Calculated properties

Q: What does PBEsol give for AgPtY2 in No. 123?
A: The volume is 21.7 Å³/atom.

Q: What does r2SCAN+rVV10 give for Ce2AsTe3 in No. 115?
A: The states at the Fermi level is 0.31 per eV per atom.

Q: What does Boltzmann equation in r2SCAN give for ZnNa2SiO4 in No. 7?
A: The share of the lattice thermal conductivity that is tunnelling between modes at 300 K by the Boltzmann equation in r2SCAN is 6.73 %, the ratio of the best direction's lattice thermal conductivity to the worst's at 300 K by the Boltzmann equation in r2SCAN is 1.61, the lattice thermal conductivity in its worst direction at 300 K by the Boltzmann equation in r2SCAN is 4.19 W/(m K), the mean width of the phonons, as a share of their frequency, at 300 K by the Boltzmann equation in r2SCAN is 2.54 % and the mean lattice thermal conductivity at 300 K by the Boltzmann equation in r2SCAN is 5.33 W/(m K).

Q: What does r2SCAN give for Mg3Pd2Ag2 in C2/m?
A: The electrons per atom (filled shells, Pd 4d) is 9.7, the band centre from the Fermi level (filled shells, Pd 4d) is -3.07 eV, the electrons per atom (filled shells, Ag 4d) is 9.9 and the band centre from the Fermi level (filled shells, Ag 4d) is -5.17 eV.

Task: estimate the r2SCAN result for Sn2Be2P3As in No. 5.
Answer: mean electron mass 0.33 m_e

Q: What does r2SCAN+U give for Al4CoZnO8 in No. 216?
A: The log moment slope with log volume is 0.03 and the hydrostatic bulk modulus is 212 GPa.

Q: What does r2SCAN give for Sc3Ir2PdAl3 in P-62m?
A: The interband ε2 (3 eV) is 15 and the interband ε2 (5 eV) is 7.5.

Q: What does r2SCAN give for ZnAu4Y2Si3 in No. 115?
A: The mean Bader basin volume (Y) is 15.8 Å³, the mean Bader basin volume (Au) is 23.8 Å³, the mean Bader basin volume (Zn) is 13.4 Å³ and the mean Bader basin volume (Si) is 15.2 Å³.